Calculated properties

r2SCAN+U predicts that Cu3BeFe8O16 (C2) has a magnetic moment of 0.00 μB/formula unit.

r2SCAN+U gives Sr2Co2O5 (Cm) a magnetic moment of 0.00 μB/formula unit.

PBEsol gives Ti2WCo3Ge3 (Amm2) (remark: another spin order may be lower) a magnetic moment of 0.93 μB/formula unit.

r2SCANh predicts that InGa17O18(AsO4)6 (P1) has a magnetic moment of 0.00 μB/formula unit.

r2SCAN+rVV10 predicts that Lu3Se2S2 (C2/m) has a magnetic moment of 0.00 μB/formula unit.

PBEsol gives Co4Fe4Pd3PtNi4 (C2/m) (remark: another spin order may be lower) a magnetic moment of 22.26 μB/formula unit.

MS-B86bl gives Co5Ru4Ni (P3m1) (remark: another spin order may be lower) a magnetic moment of 8.00 μB/formula unit.

PBE gives Cs3Au3Bi2 (R-3m) a magnetic moment of 0.00 μB/formula unit.

PBE gives PdAl2 (Fm-3m) a magnetic moment of 0.00 μB/formula unit.

HSE06+D3 predicts that InGeAsSe (R3m) has a magnetic moment of 0.00 μB/formula unit.

HSE06 gives LaLuY2O6 (R3) a magnetic moment of 0.00 μB/formula unit.

r2SCAN+rVV10 predicts that K2Se3 (Immm) has a magnetic moment of 0.00 μB/formula unit.

BEEF-vdW predicts that HfZr3Co4Ni4In4 (P-43m) (remark: another spin order may be lower) has a magnetic moment of 4.46 μB/formula unit.

r2SCAN+rVV10 predicts that Be2TeS (I-42d) has a magnetic moment of 0.00 μB/formula unit.

r2SCAN+rVV10 predicts that RbPt2S3 (R-3m) has a magnetic moment of 0.00 μB/formula unit.

r2SCAN gives VOF (P41212) a magnetic moment of 2.00 μB/formula unit.